| Crystal | Symmetry | Functional | Result |
|---|---|---|---|
| δ′-NbN | No. 194 | SevenNet-l3i5 (machine-learned potential) | lowest optical phonon frequency at Γ (imaginary shown as negative) 155.7 cm-1 |
| Pa-3 ZnSe2(100) on P42/mnm GeO2(100) | - | r2SCAN+rVV10 | work of separation 0.48 J/m^2; d_min (film–substrate) 2.11 Å; interface dipole barrier -1.10 eV |